formula; symmetry; case; functional; result
orthorhombic Ca4 Ge1 In1 N2; No. 38; -; r²SCAN; "average Bader volume per Ca atom 14.1 Å³; average Bader volume per In atom 34.3 Å³; average Bader volume per Ge atom 34.7 Å³; average Bader volume per N atom 20.1 Å³"
cubic Ag1 Cu7; No. 225; neutral silver vacancy defect, Ag-rich; r²SCAN; defect formation enthalpy ΔHf 0.70 eV
monoclinic Pd1 Pt2 Sr2; No. 15; -; r²SCAN; "average Sr Bader charge 1.36 e; average Pd Bader charge -0.62 e; average Pt Bader charge -1.05 e"
hexagonal CrP3O9 (chromium metaphosphate); No. 188; -; r²SCAN+U; "energy above hull (E_hull) 19 meV atom⁻¹; density 2.72 g/cc"
o-zirconium(IV) nitride; -; electrons as charge carriers; HSE06+SOC; "maximum S²σ/τ at 300 K 16 ×10¹⁰ W/(m K² s); maximum S²σ/τ at 600 K 23 ×10¹⁰ W/(m K² s); maximum S²σ/τ at 900 K 27 ×10¹⁰ W/(m K² s)"
rhombohedral Co1 S6 Zr3; No. 148; -; r²SCAN; second-order elastic constant C15 -9.6 GPa
InAlO3; P63/mmc; electrons; HSE06+SOC; "S at carrier concentration 1e+18 cm⁻³ and T = 900 K -482 μV K⁻¹; S at carrier concentration 1e+19 cm⁻³ and T = 900 K -287 μV K⁻¹; S at carrier concentration 1e+20 cm⁻³ and T = 900 K -120 μV K⁻¹"
rhombohedral Br8 Cs3 Hg1 Tl3; No. 166; -; r²SCAN+rVV10; "VBM-referenced center of mass of the occupied Hg 5d partial DOS -5.49 eV; number of 4p electrons per bromine atom in filled states 5.6; VBM-referenced center of mass of the occupied Br 4p partial DOS -1.32 eV"